Simulation summary

SrSeO3 (P1); DFT (r2SCAN); cell volume (Z = 6): 605.1 Å³